r²SCAN run on In2AlBAs4 (Amm2), under 1 GPa finished: maximum distance from B to its first-shell neighbors = 2.307 Å, relative volume change = -1.363 %